Computed values

Compound & Symmetry & Theory & Result \\
\hline
Ca3Fe2O5Cl2 & I4/mmm & r2SCAN+U & volume of the conventional unit cell (24 atoms) 346.8 Å³ \\
trigonal Au$_{5}$Cu & P-3m1, trigonal & PET-MAD-S 1.6 (machine-learned potential) & cell volume V (6 atoms) 101.3 Å³ \\
monoclinic CsTe$_{2}$S$_{4}$ & P2$_{1}$/c, monoclinic & r2SCAN meta-GGA & unit-cell volume 1033 Å³; number of atoms in the cell 28 \\
orthorhombic BaSrZr$_{2}$O$_{6}$ & Amm2, orthorhombic & DFT (PBE) & unit cell volume 297.8 Å³; number of atoms in the cell 20 \\
orthorhombic Fe$_{6}$Co$_{3}$Ni$_{3}$Pt$_{2}$ & Amm2, orthorhombic & DFT (PBEsol) & unit-cell volume (Z = 2) 325.3 Å³ \\
monoclinic Rb$_{2}$Na$_{4}$Ag$_{2}$S$_{3}$O & Pm, monoclinic & PBE0+SOC & unit cell volume (Z = 1) 325.7 Å³ \\
BaCaTi2O6 & Pmm2 & r2SCAN meta-GGA & unit-cell volume 123.9 Å³; number of formula units Z 1 \\
triclinic TaW$_{4}$Mo & P-1, triclinic & DFT (PBEsol) & unit cell volume (Z = 1) 95.35 Å³; volume per atom 15.89 Å³ \\
orthorhombic Ba$_{3}$RhAs$_{3}$ & Pnma, orthorhombic & r2SCAN meta-GGA & conventional cell volume 872.8 Å³; number of formula units Z 4 \\
trigonal PbH$_{2}$CdO$_{2}$Cl$_{2}$ & P3m1, trigonal & r2SCAN meta-GGA & cell volume V (8 atoms) 133.2 Å³ \\
monoclinic CsPb$_{4}$LaF$_{12}$ & C2/m, monoclinic & r2SCAN meta-GGA & cell volume V 654.8 Å³; number of atoms in the cell 36; volume per atom 18.19 Å³ \\
rhombohedral PbHfS$_{3}$ & R-3, rhombohedral & r2SCAN meta-GGA & unit cell volume (hexagonal axes) 755.1 Å³; number of atoms in the cell 30; volume per atom 25.17 Å³ \\
tetragonal Li$_{2}$PbNP & P4/mmm, tetragonal & DFT (PBE) & unit cell volume (Z = 1) 77.94 Å³ \\
cubic germanium telluride & Fm-3m, cubic & SCAN & unit cell volume 208.0 Å³; number of atoms in the cell 8 \\
monoclinic Ba$_{2}$NbF$_{8}$ & Cm, monoclinic & r2SCAN meta-GGA & cell volume V (Z = 2) 339.5 Å³ \\
cubic V$_{4}$CN$_{3}$ & Pm-3m, cubic & r2SCAN meta-GGA & volume of the conventional unit cell 71.28 Å³; number of atoms in the cell 8 \\
antifluorite potassium hexachloroplatinate & Fm-3m, cubic & DFT (PBE) & cell volume 1003 Å³; number of formula units Z 4 \\
hexagonal FeNiP & P-62m, hexagonal & r2SCAN meta-GGA & unit cell volume 99.84 Å³; number of formula units Z 3 \\
orthorhombic Ge$_{2}$Cd$_{2}$SeTe$_{3}$ & Pmmm, orthorhombic & PET-OMat-S (machine-learned potential) & unit cell volume 215.5 Å³; number of formula units Z 1 \\
Mg8Si3Ge & Pm-3m & r2SCAN meta-GGA & unit cell volume (12 atoms) 254.4 Å³ \\
monoclinic Mg$_{2}$Sn$_{4}$Bi$_{3}$As & Cm, monoclinic & DFT (PBEsol) & unit-cell volume (Z = 2) 545.3 Å³; volume per atom 27.26 Å³ \\
monoclinic Au$_{2}$Mn & C2/m, monoclinic & SevenNet-0 (machine-learned potential) & unit cell volume (Z = 2) 102.5 Å³; volume per atom 17.09 Å³ \\
In2GaAl2Sb5 & I-4m2 & r2SCAN meta-GGA & unit cell volume 631.8 Å³; number of formula units Z 2 \\
2H-copper aluminum oxide & - & PET-OMAD-S (machine-learned potential) & volume of the unit cell (Z = 2) 79.37 Å³; volume per atom 9.921 Å³ \\
tetragonal SnOS & P-4m2, tetragonal & PBE+D3(BJ) & cell volume (Z = 2) 112.6 Å³ \\
rhombohedral Ba$_{26}$MgO$_{27}$ & R3m, rhombohedral & r2SCAN0 & unit-cell volume (hexagonal axes, Z = 3) 3378 Å³; volume per atom 20.85 Å³ \\
monoclinic Zn$_{3}$Sb$_{2}$O$_{8}$ & C2/c, monoclinic & DFT (PBE) & cell volume V (Z = 4) 827.8 Å³ \\
monoclinic KPrSiS$_{4}$ & P2$_{1}$, monoclinic & r2SCAN+rVV10 & cell volume V 352.5 Å³; number of formula units Z 2 \\
tetragonal NaBaFe$_{2}$O$_{6}$ & P4/mmm, tetragonal & r2SCAN meta-GGA & volume of the conventional unit cell 111.9 Å³; number of formula units Z 1 \\
HfZrW2V4Ge4 & I4mm & SCAN & cell volume V (24 atoms) 364.7 Å³; volume per atom 15.20 Å³ \\
AlB2NSb2 & P3m1 & rMS-RPBEl & unit cell volume 96.76 Å³; number of atoms in the cell 6 \\
monoclinic Na$_{2}$Np$_{2}$HfS$_{6}$ & C2/m, monoclinic & r2SCAN meta-GGA & conventional cell volume (Z = 2) 544.5 Å³ \\